Simulation summary

Crystal & Symmetry & Theory & Result \\
\hline
CaCu5-type ThIr$_5$ & - & DFT-r2SCAN & stiffness coefficient c$_{11}$ 381 GPa; stiffness coefficient c$_{12}$ 222 GPa; stiffness coefficient c$_{13}$ 169 GPa; stiffness coefficient c$_{33}$ 510 GPa; stiffness coefficient c$_{44}$ 111 GPa \\
GaSnO(BO3) & Pnma & DFT-r2SCAN & stiffness coefficient c$_{44}$ 72.4 GPa; stiffness coefficient c$_{55}$ 75.8 GPa; stiffness coefficient c$_{66}$ 66.4 GPa \\